## RhK2O2F (P-3m1, #164)
HSE06+BSE results
EX (lowest bright state): 2.845 eV

## WNb2HfO10 (P4mm, #99)
HSE06 results
calculated energy band gap: 2.9 eV

## Sc2Ru3Sn (P-3m1)
r2SCAN results
ε″ (interband, 0.5 eV): 58
ε″ (interband, 0.75 eV): 30
ε″ (interband, 1 eV): 20
ε″ (interband, 1.25 eV): 13
ε″ (interband, 1.5 eV): 9.1
ε″ (interband, 2 eV): 15

## BeK4P2 (R-3m, #166), barium-for-potassium substitution, growth environment most conducive to this defect, lattice site 6c (0, 0, 0.21)
r2SCAN+rVV10 with HSE06 band edges results
remark: further charges may be stable
E_form (EF at midgap): -0.11 eV

## LaTa7O19 (P-6c2), electrons
r2SCAN + SOC results
peak thermoelectric power factor per relaxation time at 300 K: 6.9 ×10¹⁰ W/(m K² s)
peak thermoelectric power factor per relaxation time at 600 K: 11 ×10¹⁰ W/(m K² s)
peak thermoelectric power factor per relaxation time at 900 K: 13 ×10¹⁰ W/(m K² s)

## Mg2SeTe (P4/mmm, #123)
PBEsol results
remark: without LO-TO splitting
maximum zone-center phonon frequency (no LO-TO splitting): 245 cm^-1

## Bi2Sn2Ca (Cmcm, #63)
PBEsol results
G_VRH: 15.01 GPa
aggregate Young's modulus Y (VRH): 40.46 GPa
isotropic Poisson ratio (VRH): 0.348
isotropic aggregate VP: 2.813 km s⁻¹
isotropic aggregate VS: 1.359 km s⁻¹
ΘD (elastic): 149.0 K

## Na2CeN2 (P-3m1)
HSE06 results
calculated energy band gap: 2.8 eV